orthorhombic TlCuTe (space group No. 62) by DFT (r2SCAN) => mass per unit volume 7.93 g cm⁻³, formation energy ΔEcp relative to the most competing phases 24 meV/atom, E_coh 2.95 eV/atom
monoclinic BaCrF4 (space group No. 12) by r2SCAN+U => mass per unit volume 4.59 g cm⁻³